## BiTe$_{3}$ (space group Cmcm, #63)
r2SCAN+D4 results
heat of formation: -0.03 eV atom⁻¹

## LiNaSe (space group P4$_{2}$/mmc, #131)
TPSS results
heat of formation: -1.16 eV atom⁻¹

## Hf$_{2}$GeO$_{2}$ (space group P$\bar{1}$, #2)
r2SCAN results
heat of formation: -2.48 eV atom⁻¹

## TaSr$_{3}$P$_{3}$O (space group Pnma, #62)
r2SCAN+rVV10 results
heat of formation: -1.72 eV atom⁻¹